DFT results

Formula & Symmetry & System & Theory & Tensile surface stress averaged over directions [N/m] \\
\hline
ordered TiGe0.5Si0.5(100) & P2_1/m & Ti-terminated, with Ge beneath & r²SCAN & 1.6 \\